Computed values

- barium zincate in Cmcm, at 8 GPa: DFT-PBEsol theoretical bandgap 2.50 eV
- strontium tungstate in Cmc2₁: DFT-PBEsol min. optical phonon freq. at Γ (imag. as negative) -152.1 cm-1
- Ga₅InZn in P4/mmm: DFT-r2SCAN CIELAB lightness 96, CIELAB a* -1, b* (CIELAB color) 0.00, chroma (C*ab) 1
- Tl₂Cu(SO₄)₂·6H₂O in P2₁/c: DFT-r2SCAN Pugh's ductility index (B/G) 2.91, longitudinal sound velocity 3.25 km/s, speed of sound (transverse waves) 1.58 km/s, mean sound velocity vm 1.77 km/s, θD 238 K, minimum lattice thermal conductivity 0.73 W/m-K
- CoBO3 in R-3c: r²SCANh theoretical direct gap Eg^dir 2.66 eV, mass density 5.06 g/cm3, decomposition energy ΔEd (compound minus competing phases) 31 meV/atom
- TeSe in Fddd: r²SCAN+rVV10 heat of formation 0.17 eV/atom
- Ac₃Si₂S₈I in C2/c, Vac_S center, 8f site at (0.22, 0.43, 0.41): DFT-HSE06 (remark: further charges may be stable) trap level Et − Ev (2+/0) 1.62 eV, trap depth Ec − Et (2+/0) 2.39 eV, trap level Et − Ev (0/2−) 3.67 eV, trap depth Ec − Et (0/2−) 0.34 eV
- CuKRbBr₄ in P2₁/m: r²SCAN+rVV10 shifted to the HSE06 gap theoretical onset–gap separation (E_onset − E_gap) 0.02 eV, direct absorption onset at α = 10 μm⁻¹ 1.90 eV, coefficient of direct absorption for 589 nm light 6.3 per μm, maximum theoretical PV efficiency for a 0.5-micrometer-thick absorber (direct absorption only) 25.6 %
- Ba2CuSi2O7 in P-421m: r²SCAN and HSE06 highest longitudinal piezoelectric constant e 0.14 C/m2, piezoelectric coefficient d33 maximized over crystal orientation 1.8 pC/N, max. piezo charge constant d (shear mode) 5.0 pC/N, absolute value of the hydrostatic piezoelectric modulus dh 0.0 pC/N, maximum longitudinal piezoelectric voltage coefficient 23.2 mV m/N, maximum thickness-mode electromechanical coupling coefficient k_t² 0.1 %
- Ba₅S₄Se in C2/m: DFT-r2SCAN min. optical phonon freq. at Γ (imag. as negative) 59.86 cm-1
- ReCo3Al4 in R-3m: DFT-r2SCAN heat of formation -0.35 eV/atom
- Au₂LaGe in P6₃/mmc: DFT-r2SCAN maximum ρλ over the transport axes 30.2 ×10⁻¹⁶ Ω m²
- GaPdSc in P6̄m2: SevenNet-l3i5 (machine-learned potential) (remark: without LO-TO splitting) highest phonon wavenumber at q = 0 (without LO–TO splitting) 209 cm-1
- SnCs₃Ge₂Br₉ in P3̄m1: r²SCAN+rVV10 NN Ge–Br separation 2.74 Å, NN Sn–Br separation 2.88 Å, NN Cs–Br separation 3.92 Å
- FeYGe₂ in P2₁/m, neutral Vac_Fe center: DFT-r2SCAN vacancy-induced change in total magnetic moment 2.13 Bohr magnetons
- Pr2Ta2O7Cl2 in C2/m: DFT-r2SCAN hole effective mass along b 1.2 m₀, m* of holes at 14° from the a-axis 4.4 m₀, hole effective mass at 14° from the c* axis 14 m₀
- Y₈P₃NTe₄ in R3̄m: DFT-r2SCAN Y 4d contribution to N(EF) in states per eV per Y atom 0.61, P 3p contribution to N(EF) in states per eV per P atom 0.064, N 2p contribution to N(EF) in states per eV per N atom 0.053, Te 5s contribution to N(EF) in states per eV per Te atom 0.005, Te 5p contribution to N(EF) in states per eV per Te atom 0.083
- Sn₂Zn₂KCs₃ in Pm: DFT-r2SCAN NN Zn–Sn separation 2.57 Å, NN Cs–Zn separation 3.86 Å, NN K–Zn separation 3.86 Å, NN Cs–Sn separation 3.87 Å
- MgSr₂SbAs in Cmc2₁: DD-r²SCANH theoretical bandgap 1.81 eV
- Au₃PtBa₂Sb₄ in P4̄m2: r²SCAN+rVV10 ⟨q_Bader⟩(Ba) 1.33 e, ⟨q_Bader⟩(Pt) -0.90 e, ⟨q_Bader⟩(Au) -0.77 e, ⟨q_Bader⟩(Sb) 0.14 e
- tetragonal TiAl(101) grown on rhombohedral YOF(0001): r²SCAN+rVV10 (remark: this method failed a lab check: work of separation) ideal work of separation (W_sep) 0.55 J m-2
- Hf₃Mg₅ in P4/mmm: DFT-r2SCAN unscreened plasma energy of the conduction electrons 4.02 eV, smallest eigenvalue of the unscreened plasma frequency tensor 3.20 eV, lowest-energy plasmon 13.38 eV, plasmonic quality factor −ε1/ε2 at 633 nm 1.2, percentage of solar radiation absorbed by an opaque slab 25 %, VLT (10 nm film) 20 %
- RhHfSi₂ in Pnma: DFT-r2SCAN electronic density of states at the Fermi level N(EF) 0.41 per eV per atom
- InPdKCl₆ in P312: r²SCAN+rVV10 heat of formation -1.38 eV/atom
- RuMnLaGe₂ in I4̄m2: DFT-r2SCAN net magnetization 0.56 Bohr magnetons per atom
- TiPd2 in I4/mmm, Hf substituting for Ti, 1 in 9: DFT-r2SCAN unit cell dimension a 3.270 Å, unit-cell edge length c 8.674 Å, average distance from the impurity site to the 14 nearest atoms 2.916 Å, per-atom volume change ΔV/V0 1.159 %
- CuNi₂Sc₅ in I4/mcm: DFT-r2SCAN average atomic basin volume of scandium from Bader analysis 13.4 Å³, average atomic basin volume of nickel from Bader analysis 25.1 Å³, average atomic basin volume of copper from Bader analysis 30.3 Å³
- Cs4Bi2S5 in Cm: r²SCAN+rVV10 volume 38.6 Å³ per atom
- CaPdP2O7 in Imma, Co on Pd's site, in the growth that favours it most: r²SCAN with HSE06 band edges (remark: further charges may be stable) formation energy at the VBM for charge state 0 0.33 eV, formation energy at the VBM for charge state -1 3.19 eV
- tetragonal TlSe in I4/mcm: r²SCAN+rVV10 rms atomic displacement of thallium per Cartesian direction at 0 K 0.046 Å, rms atomic displacement of selenium per Cartesian direction at 0 K 0.049 Å
- Zn₄NbHf₅ in P4/mmm: DFT-r2SCAN interband ε2 at 0.5 eV 52, interband ε2 at 0.75 eV 37, interband ε2 at 1 eV 35, interband ε2 at 1.25 eV 25, interband ε2 at 1.5 eV 22, interband ε2 at 2 eV 24
- AuCe₄N₄Br₃ in Amm2: r²SCAN+SOC valence-band spin splitting 7 meV, valence-band linear Rashba/Dresselhaus spin-splitting coefficient 0.14 eV Å, CB spin splitting 14 meV